DFT results

Formula	Space group	Method	Bulk modulus [GPa]
Ni1 Pd1 Sc1	C2/m	DFT (r2SCAN)	142
O6 Ti1 V2	Pnnm	r²SCAN+U	240
Au1 Rh1 Te4	P2/m	r²SCAN+rVV10	41
CaHfIr2	P4/mmm	DFT (r2SCAN)	136
Si1 Sr2 Zn1	Amm2	DFT (r2SCAN)	35
Mg1 Te2 Zn1	Pmn2<sub>1</sub>	r²SCAN+rVV10	44
Ir1 Rh8 Ru2 V1	Pmm2	DFT (r2SCAN)	298
Cd1 Hg1 Te2	Pbcn	r²SCAN+rVV10	21